DFT results

Crystal  Space group  System  Theory  Remark  Substitution energy E_sub [eV]
monoclinic Cu2SiS3  -  In_{Si} center, 1/6 substitution  LDA  doubtful: it includes the strain energy of another functional's geometry  0.69
tetragonal Ga2Al3N4P  I-4m2, no. 119  As_{N} center (next to 4 Al), 1/20 substitution  PBEsol  -  3.87
sulphotsumoite (Bi3Te2S)  -  Cd_{Bi} center (next to 3 Bi), 1/18 substitution  rVV10  -  0.88
orthorhombic Ti2As (titanium arsenide)  Pnma, no. 62  Sn_{As} center, 1/8 substitution  r2SCAN+SOC  -  2.35